Formula & Symmetry & Theory & Result \\
\hline
Ca$_{3}$Si$_{2}$As$_{4}$ & P2$_{1}$/c & r2SCAN meta-GGA & hole Fröhlich coupling constant 0.777; polaron binding energy for holes 23 meV; h⁺ polaron eff. mass 0.79 m_0; mean LO phonon frequency ω$_{LO}$ 30 meV \\
Ba$_{5}$Se$_{4}$S & Immm & r2SCAN+rVV10 and r2SCAN & hole Fröhlich coupling constant 2.78; polaron binding energy for holes 68 meV; h⁺ polaron eff. mass 1.4 m_0; mean LO phonon frequency ω$_{LO}$ 23 meV \\
monoclinic MgCu$_{2}$SiTe$_{3}$S & Cm, monoclinic & r2SCAN+rVV10 and r2SCAN & hole Fröhlich coupling constant 0.361; polaron binding energy for holes 12 meV; mean LO phonon frequency ω$_{LO}$ 33 meV \\
Mo2Se3S & P-6m2 & r2SCAN+rVV10 and r2SCAN & hole Fröhlich coupling constant 0.028; polaron binding energy for holes 1.0 meV; h⁺ polaron eff. mass 0.87 m_0 \\
wurtzite AlAs & - & r2SCAN meta-GGA & hole Fröhlich coupling constant 0.322; polaron binding energy for holes 16 meV; h⁺ polaron eff. mass 0.84 m_0; mean LO phonon frequency ω$_{LO}$ 49 meV \\
Dy$_{2}$O$_{2}$Te & I4/mmm & r2SCAN meta-GGA & hole Fröhlich coupling constant 2.07; polaron binding energy for holes 69 meV; h⁺ polaron eff. mass 0.87 m_0; mean LO phonon frequency ω$_{LO}$ 32 meV \\
monoclinic LaTaO$_{4}$ & P2$_{1}$/c & r2SCAN meta-GGA & hole Fröhlich coupling constant 4.65; polaron binding energy for holes 342 meV; mean LO phonon frequency ω$_{LO}$ 69 meV \\
Nd$_{2}$(C$_{3}$H$_{2}$O$_{6}$)$_{3}$·6H$_{2}$O & R32 & r2SCAN+rVV10 and r2SCAN & hole Fröhlich coupling constant 6.86; mean LO phonon frequency ω$_{LO}$ 62 meV \\
GaAl$_{4}$Sb$_{5}$ & Imm2 & r2SCAN+rVV10 and r2SCAN & hole Fröhlich coupling constant 0.119; polaron binding energy for holes 4.4 meV; mean LO phonon frequency ω$_{LO}$ 37 meV \\
Ga2Se3 & I41md & r2SCAN+rVV10 and r2SCAN & hole Fröhlich coupling constant 1.11; polaron binding energy for holes 31 meV; h⁺ polaron eff. mass 1.0 m_0; mean LO phonon frequency ω$_{LO}$ 27 meV \\
Ba$_{3}$Sb$_{2}$O & Pbam & r2SCAN+rVV10 and r2SCAN & hole Fröhlich coupling constant 1.50; polaron binding energy for holes 34 meV; h⁺ polaron eff. mass 1.0 m_0; mean LO phonon frequency ω$_{LO}$ 23 meV \\